| Compound | Symmetry | Case | lab value | Theory | Remark | Result |
|---|---|---|---|---|---|---|
| HgCuRbCl4 | P21/m, No. 11 | - | - | r2SCAN+rVV10 | - | NN Cu–Cl separation 2.24 angstrom; NN Hg–Cl separation 2.43 angstrom; NN Rb–Cl separation 3.18 angstrom |
| Rh2MnTeO8 | P2/m, No. 10 | - | - | r2SCAN+U | - | Mn-projected spin moment magnitude from a calculation with spin-orbit coupling 3.34 μ_B; Rh-projected spin moment magnitude from a calculation with spin-orbit coupling 0.18 μ_B; total m_s (with SOC) 3.01 μB per formula unit |
| AlLa2Mg (110) surface | Fm-3m, No. 225 | film thickness 10.8 Å | - | DFT-PBEsol | - | N(E) within ~0.2 eV of E_F 0.868 states/eV per atom |
| VCrBa2SO5 | I4mm, No. 107 | using the Ba2CrNbSO5 cell parameters | - | DFT (r2SCAN) | - | lowest q = 0 optical phonon frequency ν_opt (minus sign if imaginary) -267.5 cm^-1 |
| LaRhGe3 | Pm-3n | - | - | DFT (r2SCAN) | - | calculated density 7.91 g/cm3; E_compound − E_competing phases 111 meV atom⁻¹; E_coh per atom 4.89 eV per atom; density of states at the Fermi level 0.36 per eV per atom |
| Y3LaCa4Se8 | R-3m, No. 166 | - | - | r2SCAN+rVV10 | - | Bader volume averaged over Ca sites 13.7 Å³; Bader volume averaged over La sites 22.4 Å³; Bader volume averaged over Y sites 16.4 Å³; Bader volume averaged over Se sites 34.3 Å³ |
| ZnInF4 | P1 | - | - | DFT (r2SCAN) | - | bulk-to-shear modulus ratio 2.75; longitudinal sound velocity 4.66 km/s; transverse sound velocity 2.31 km/s; average elastic wave velocity v_m 2.59 km/s; T_D 333 K; minimum lattice thermal conductivity κ_min 0.96 W m-1 K-1 |
| VGaInF6 | P312, No. 149 | - | - | r2SCAN+U | - | c_v at 298 K 0.549 J/(g K) |
| AgIn2Ni3 | P6/mmm, No. 191 | - | - | AM05 | - | cell volume per atom 16 Å³ per atom |
| zirconium triselenide | Cmcm, No. 63 | - | - | r2SCAN+rVV10 shifted to the HSE06 gap | - | index of refraction along a at a wavelength of 589 nm 4.03; refractive index along the b axis at 589 nm 3.18; refractive index along the c axis at 589 nm 3.56 |
| ScCuSi | P63/mmc | -1.6% biaxial strain in the (0001) plane | - | DFT (r2SCAN) | - | lowest q = 0 optical phonon frequency ν_opt (minus sign if imaginary) -125.9 cm^-1 |
| Ba6SrZrB6O18 | R-3, No. 148 | niobium substituting for zirconium (NbZr) | - | r2SCAN with HSE06 band edges | further charges may be stable | zero-phonon line energy E_ZPL for capture of a hole by the defect with charge 0 3.33 eV; relaxation energy for hole capture in charge state 0 1.20 eV; mean energy of the phonons coupled to hole capture by a centre of charge 0 85 meV; lower-bound Huang-Rhys factor for capture of a hole by the defect with charge 0 14.1; classical hole capture barrier from the configuration coordinate diagram (initial charge 0) 0.95 eV; luminescence band maximum for radiative capture of a hole by the defect with charge 0 2.14 eV |
| C14H12CuN6O2S2 | P-1, No. 2 | - | - | r2SCAN+rVV10 | - | hole effective mass m_h* at 2° from [001] 13 m_0 |
| AgPd3Al3 | Imm2 | - | - | PET-OMAD-S (machine-learned potential) | - | formation energy per atom -0.6 eV per atom |
| Ga5AgSe8 | P-42m, No. 111 | - | - | r2SCAN+rVV10 shifted to the HSE06 gap | - | refractive index at 589 nm (E ⊥ c) 2.89; refractive index along the c axis at 589 nm 2.98 |
| GdAg2CrO4 | P-3m1 | - | - | r2SCAN+U | - | CBM effective mass 1.00 m_0 |
| LaPtGa | P-6m2 | - | - | DFT (r2SCAN) | - | DOS at the Fermi level 0.59 per eV per atom |
| W | Pm-3n | -0.75% biaxial strain in the (001) plane | - | DFT-PBEsol | - | lowest q = 0 optical phonon frequency ν_opt (minus sign if imaginary) 100.8 cm^-1 |
| Ga8Cu3Mo2 | I-43d, No. 220 | - | - | DFT (r2SCAN) | - | shear modulus G 60.5 GPa; modulus of elasticity 155 GPa; Poisson's coefficient ν 0.28; calculated density 7.41 g/cm3; bulk modulus 117 GPa; elastic anisotropy (universal index) 0.73 |
| ordered Ba0.5Sr0.5ZnOSe | P3m1, No. 156 | potassium substituting for barium (KBa), in the growth regime where the defect forms most readily | - | r2SCAN with HSE06 band edges | further charges may be stable | defect formation energy at mid-gap 0.46 eV |
| RhNaTe2 | R-3m, No. 166 | - | - | DFT-PBEsol | doubtful | average high-frequency dielectric constant 20.77; orientationally averaged refractive index in the long-wavelength limit 4.558 |
| CaMnAl9 | P63/mmc | - | - | DFT (r2SCAN) | - | largest sphere-integrated spin magnetic moment 1.85 μ_B |
| GaZnAcCa | F-43m, No. 216 | - | - | DFT (r2SCAN) | - | intraband plasma frequency 3.77 eV; rms band velocity at the Fermi level 6.44 ×10⁵ m/s; bulk resistivity × electron mean free path 24.1 ×10⁻¹⁶ Ω m² |
| Au7Cu5La | Imm2, No. 44 | - | - | DFT (r2SCAN) | - | Im ε_inter at ħω = 0.5 eV 116; Im ε_inter at ħω = 0.75 eV 76; Im ε_inter at ħω = 1 eV 56; Im ε_inter at ħω = 1.25 eV 31; Im ε_inter at ħω = 1.5 eV 22; Im ε_inter at ħω = 2 eV 13 |
| palladium ditelluride | Cmce, No. 64 | - | - | r2SCAN+rVV10 | - | average Bader charge of Pd -0.16 e; average Bader charge of Te 0.08 e |
| PtPd2MgO6 | Cmmm, No. 65 | magnesium vacancy (VMg), equilibrated with the crystal's decomposition phases | - | r2SCAN with HSE06 band edges | - | defect formation energy at mid-gap 2.07 eV |
| potassium dititanate | C2/m, No. 12 | - | - | DFT (r2SCAN) | - | calculated density 3.01 g/cm3; E_compound − E_competing phases 0 meV atom⁻¹; E_coh per atom 5.72 eV per atom |
| ordered In0.8Ga0.2N (101) surface | P21, No. 4 | - | - | r2SCAN+rVV10 | - | surface formation energy 1.8 J/m² |
| tetragonal lead titanate | P4mm, No. 99 | titanium vacancy (VTi) | - | r2SCAN with HSE06 band edges | - | (0/+) donor level above the valence band 0.23 eV; (0/+) donor level below the conduction band 2.84 eV; (-/0) acceptor level above the valence band 0.41 eV; (-/0) acceptor level below the conduction band 2.65 eV |
| zinc-blende ZnS | F-43m | on the r2SCAN+rVV10 structure | refractive index 2.36 (zincblende, single crystal, n0); ZnS (wurtzite, P63mc): size of the birefringence 0.02 | DFT (r2SCAN) | of the electrons alone, at long wavelengths | refractive index n 2.33; linear birefringence 0.000 |
| Sn2BiYO7 | Imma, No. 74 | - | - | DFT (r2SCAN) | has imaginary modes; without LO-TO splitting | maximum zone-center phonon frequency (no LO-TO splitting) 737 cm^-1 |
| Ruddlesden-Popper ZrBa2O4 | - | hole carriers | - | r2SCAN + SOC | - | thermopower S with 1e+18 carriers/cm³ at 600 K 789 uV/K; thermopower S with 1e+19 carriers/cm³ at 600 K 591 uV/K; thermopower S with 1e+20 carriers/cm³ at 600 K 393 uV/K; thermopower S with 1e+21 carriers/cm³ at 600 K 200 uV/K |